First-principles data

With DFT (PBEsol), we obtain for As substituting for N (4-fold site) in Hf2N2O (space group P21/m) (1 in 16) (remark: doubtful: two programs disagree under PBEsol) a substitution energy of 3.24 eV.
Calculations on a tungsten atom occupying a titanium lattice site (site 1 of 4) in tetragonal Ti8CN4 (space group P-4m2) (site fraction 1/16) with r2SCAN meta-GGA yield a substitution energy of 1.87 eV.
With MACE-MPA-0 (machine-learned potential), we obtain for a palladium atom occupying a bismuth lattice site (site 2 of 2) in monoclinic SrBi2O4 (space group C2/m) (site fraction 1/8) (remark: doubtful: it includes the strain energy of another functional's geometry) a substitution energy of 2.64 eV.
With TM, we obtain for a lead atom occupying a chromium lattice site in rhombohedral MgCr3VS8 (space group R3m) (site fraction 1/6) (remark: doubtful: it includes the strain energy of another functional's geometry) a substitution energy of 2.04 eV.
Calculations on a bismuth atom occupying a tellurium lattice site in trigonal FrKAg2Te2 (space group P-3m1) (site fraction 1/8) with SCAN (remark: doubtful: it includes the strain energy of another functional's geometry) yield a substitution energy of 1.85 eV.
With r2SCAN meta-GGA, we obtain for a lanthanum atom occupying a calcium lattice site in hexagonal CaPd3Au2 (space group P6/mmm) (site fraction 1/6) a substitution energy of -1.18 eV.
Calculations on Li substituting for Ti (15-fold site) in Ti5Si3 (space group P63/mcm) (1 in 20) with HSE06 hybrid DFT yield a substitution energy of 1.82 eV.
With HSE06 hybrid DFT, we obtain for C substituting for N (site 1 of 5) in Ga7AlN5P3 (space group Pm) (1 in 10) a substitution energy of 2.01 eV.
With r2SCAN+rVV10, we obtain for Zn substituting for Si in VSi2 (space group P3212) (1 in 18) (remark: doubtful: it includes the strain energy of another functional's geometry) a substitution energy of 1.00 eV.
Calculations on Br substituting for O in α-AgGaO2 (space group R-3m) (1 in 14) with HSE06 hybrid DFT (remark: doubtful: it includes the strain energy of another functional's geometry) yield a substitution energy of 4.10 eV.
With DFT-LDA, we obtain for a bismuth atom occupying a selenium lattice site (site 7 of 7) in rhombohedral Mg3Zn4Se7 (space group R3m) (site fraction 1/21) (remark: doubtful: it includes the strain energy of another functional's geometry) a substitution energy of 3.81 eV.
Calculations on P substituting for Se (site 2 of 2) in Sc4Se3S (space group Cmmm) (1 in 12) with HSE06 hybrid DFT yield a substitution energy of -0.38 eV.